SmLaK2Se4 (P2/m) by r²SCAN+rVV10 -> unit cell volume (Z = 1) 245.8 Å³